Computed values

Formula; Symmetry; Functional; Remark; Magnetic moment [μB per formula unit]
scandium molybdate; C2/c, No. 15; r2SCAN; -; 0.00
Ag1 Co2 Cu1; P3m1, No. 156; RPBE; another spin order may be lower; 3.40
bismuth uranate; P-3m1, No. 164; r2SCANh; -; 0.00
Cu1 O5 Pd4; Cccm, No. 66; r2SCAN+U; -; 0.00
Lu3 Pd4; R-3, No. 148; r2SCAN+rVV10; -; 0.00
Be1 Sc2 Zn1; Fm-3m, No. 225; r2SCAN; -; 0.00
Rb3 S2 Se1; P-62m, No. 189; r2SCAN+rVV10; -; 0.00
Co6 Hf1 Sn1; P4/mmm, No. 123; LDA; another spin order may be lower; 5.21
silver niobate; C2/m, No. 12; r2SCAN; -; 0.00
siderite (iron carbonate); R-3c, No. 167; WC; other calculations of this phase find no net moment; 4.0
Ga1 Ge1 Nb1; Fdd2, No. 43; r2SCAN; -; 0.00
PuB12; Fm-3m; HSE06; other calculations of this phase find no net moment; 4.63